DFT results

r2SCAN predicts that Re2NbTa (#225) has a volume of the conventional unit cell of 259.4 Å³ and a number of formula units Z of 4.